Calculated properties

| Compound | Symmetry | Functional | K RMS displacement per axis at 298 K [Å] | Ca RMS displacement per axis at 298 K [Å] | F RMS displacement per axis at 298 K [Å] |
|---|---|---|---|---|---|
| orthorhombic potassium calcium trifluoride | No. 62 | r2SCAN | 0.145 | 0.093 | 0.149 |